r2SCAN+U run on Cu₃NiF₆ in P-1 finished: nearest neighbours (Cu–F) = 1.87 Å, nearest neighbours (Ni–F) = 1.98 Å
r2SCAN meta-GGA run on Ti₆Ir₂N in C2/m finished: nearest neighbours (Ti–N) = 2.05 Å, nearest neighbours (Ti–Ir) = 2.48 Å
r2SCAN meta-GGA run on Ti₃Pd₂Cu₂As₄ in Pm finished: nearest neighbours (Cu–As) = 2.36 Å, nearest neighbours (Pd–As) = 2.44 Å, nearest neighbours (Ti–As) = 2.52 Å
r2SCAN+U run on CsLuMnO₃ in Cmcm finished: nearest neighbours (Mn–O) = 1.95 Å, nearest neighbours (Lu–O) = 2.26 Å, nearest neighbours (Cs–O) = 2.96 Å
r2SCAN meta-GGA run on TlAg₂MnS₄ in I-42m finished: nearest neighbours (Mn–S) = 2.15 Å, nearest neighbours (Ag–S) = 2.53 Å, nearest neighbours (Tl–S) = 2.98 Å
r2SCAN meta-GGA run on Fe₇Ir in I4/mmm finished: nearest neighbours (Fe–Fe) = 2.48 Å, nearest neighbours (Fe–Ir) = 2.53 Å
r2SCAN meta-GGA run on V₂CoPt₃ in Cmmm finished: nearest neighbours (V–Co) = 2.68 Å, nearest neighbours (V–Pt) = 2.68 Å, nearest neighbours (Co–Pt) = 2.70 Å
r2SCAN meta-GGA run on strontium molybdate in P2₁/c finished: nearest neighbours (Mo–O) = 1.76 Å, nearest neighbours (Sr–O) = 2.56 Å
r2SCAN meta-GGA run on La₃Pd₂Au₃ in Cmcm finished: nearest neighbours (Pd–Au) = 2.76 Å, nearest neighbours (La–Au) = 2.99 Å, nearest neighbours (La–Pd) = 3.06 Å
r2SCAN meta-GGA run on La₂ZnSn in P2₁/m finished: nearest neighbours (Zn–Sn) = 2.80 Å, nearest neighbours (La–Zn) = 3.22 Å
r2SCAN meta-GGA run on Sr2AgZn in Amm2 finished: nearest neighbours (Ag–Zn) = 2.73 Å, nearest neighbours (Sr–Ag) = 3.32 Å, nearest neighbours (Sr–Zn) = 3.33 Å
r2SCAN+rVV10 run on RbNaSn₂As₂ in P3m1 finished: nearest neighbours (Sn–As) = 2.71 Å, nearest neighbours (Na–As) = 3.03 Å, nearest neighbours (Rb–As) = 3.39 Å
r2SCAN meta-GGA run on La3Pt4Ge6 in P21/m finished: nearest neighbours (Pt–Ge) = 2.47 Å, nearest neighbours (La–Ge) = 3.11 Å
r2SCAN meta-GGA run on Cs₃NaSi₄ in Cmcm finished: nearest neighbours (Si–Si) = 2.39 Å, nearest neighbours (Na–Si) = 2.95 Å, nearest neighbours (Cs–Si) = 3.67 Å, nearest neighbours (Cs–Cs) = 3.79 Å
r2SCAN+rVV10 run on InGaBi in P21/m finished: nearest neighbours (Ga–Ga) = 2.74 Å, nearest neighbours (In–Ga) = 2.83 Å, nearest neighbours (Ga–Bi) = 2.89 Å
r2SCAN+U+rVV10 run on CsTiSn₂Cl₈ in P-1 finished: nearest neighbours (Ti–Cl) = 2.33 Å, nearest neighbours (Sn–Cl) = 2.50 Å, nearest neighbours (Cs–Cl) = 3.45 Å
r2SCAN meta-GGA run on CsAu(SeO4)2 in C2/m finished: nearest neighbours (Se–O) = 1.61 Å, nearest neighbours (Au–O) = 2.00 Å, nearest neighbours (Cs–O) = 3.12 Å
r2SCAN+rVV10 run on Ta2NbSe4S2 in P3m1 finished: nearest neighbours (Nb–S) = 2.50 Å, nearest neighbours (Ta–Se) = 2.59 Å
r2SCAN+rVV10 run on C2H14N2Nd2O16S4 in P21/c finished: nearest neighbours (H–O) = 0.98 Å, nearest neighbours (N–H) = 1.03 Å, nearest neighbours (H–C) = 1.09 Å, nearest neighbours (S–O) = 1.47 Å, nearest neighbours (Nd–O) = 2.38 Å
r2SCAN+rVV10 run on C10H10O5Pb in P-1 finished: nearest neighbours (H–O) = 0.98 Å, nearest neighbours (H–C) = 1.08 Å, nearest neighbours (C–O) = 1.26 Å, nearest neighbours (C–C) = 1.39 Å, nearest neighbours (Pb–O) = 2.53 Å
r2SCAN+U run on V₂O₃F₃ in P1 finished: nearest neighbours (V–O) = 1.61 Å, nearest neighbours (V–F) = 1.85 Å
r2SCAN+U run on FeCr2IrO8 in Cmmm finished: nearest neighbours (Cr–O) = 1.89 Å, nearest neighbours (Ir–O) = 1.92 Å, nearest neighbours (Fe–O) = 1.96 Å
r2SCAN meta-GGA run on La8RhIr3Au3 in R-3m finished: nearest neighbours (La–Rh) = 2.87 Å, nearest neighbours (La–Ir) = 2.90 Å, nearest neighbours (La–Au) = 3.17 Å
r2SCAN meta-GGA run on Ba3GeO5 in P-43m finished: nearest neighbours (Ge–O) = 1.76 Å, nearest neighbours (Ba–O) = 2.70 Å
r2SCAN meta-GGA run on V₄MnFe in C2/m finished: nearest neighbours (V–Fe) = 2.54 Å, nearest neighbours (V–Mn) = 2.54 Å
r2SCAN meta-GGA run on Na₄MgCdPb₂ in P-6m2 finished: nearest neighbours (Cd–Pb) = 2.94 Å, nearest neighbours (Mg–Pb) = 2.94 Å, nearest neighbours (Na–Pb) = 3.36 Å
r2SCAN meta-GGA run on LaPd₈Au₄ in I4/mmm finished: nearest neighbours (Pd–Au) = 2.68 Å, nearest neighbours (Pd–Pd) = 2.74 Å, nearest neighbours (La–Pd) = 3.23 Å
r2SCAN+rVV10 run on Sr₆N₂Te₃ in R-3c finished: nearest neighbours (Sr–N) = 2.54 Å, nearest neighbours (Sr–Te) = 3.42 Å
r2SCAN meta-GGA run on Mg₂Rh₄GaSn in P4/mmm finished: nearest neighbours (Mg–Rh) = 2.64 Å, nearest neighbours (Rh–Ga) = 2.64 Å, nearest neighbours (Rh–Sn) = 2.70 Å
r2SCAN meta-GGA run on RbKTeO3 in P-3 finished: nearest neighbours (Te–O) = 1.86 Å, nearest neighbours (K–O) = 2.70 Å, nearest neighbours (Rb–O) = 2.97 Å
r2SCAN+rVV10 run on C₃₀H₂₄CuN₆O₁₀S₂ in P-1 finished: nearest neighbours (N–H) = 1.01 Å, nearest neighbours (H–C) = 1.08 Å, nearest neighbours (N–O) = 1.23 Å, nearest neighbours (C–O) = 1.24 Å, nearest neighbours (N–C) = 1.32 Å, nearest neighbours (C–C) = 1.39 Å
r2SCAN meta-GGA run on Ca4PNSe in Cmcm finished: nearest neighbours (Ca–N) = 2.31 Å, nearest neighbours (Ca–P) = 2.89 Å, nearest neighbours (Ca–Se) = 2.95 Å